non-crystalline W25O75, zirconium on the tungsten site, averaged over sites, E_F = E_VBM, μ_Zr from ω-Zr and μ_W from bcc W | r²SCAN (remark: the same calculation in HSE06 failed its lab check; a learned potential made the glass) | defect formation enthalpy in charge state 0 -0.61 eV | defect formation enthalpy in charge state -1 0.85 eV | defect formation enthalpy in charge state -2 1.76 eV | defect formation enthalpy in charge state -3 4.48 eV
L21 NdAg2In | r²SCAN | total e–ph coupling constant 0.45 | Σλ_ν/λ for the three lowest phonon branches (ν = 1–3) 61 % | superconducting critical temperature T_c in the absence of 4f moments 0.24 K | superconducting transition temperature from an anisotropic calculation without 4f moments 0.25 K | critical temperature T_c from McMillan's formula with 4f magnetism ignored 0.30 K | Allen–Dynes T_c neglecting 4f magnetic moments 0.30 K
Ag8GeTe6 in Pmn21 | r2SCAN+rVV10 | V/N 25.9 Å³ per atom
La2Ni4PdGe3 (lanthanum nickel palladium germanide) in P-4m2 | r²SCAN | L* (CIELAB colour) 78 | a* coordinate in CIELAB color space 0.00 | b* coordinate in CIELAB colour space 10 | metric chroma C*_ab 10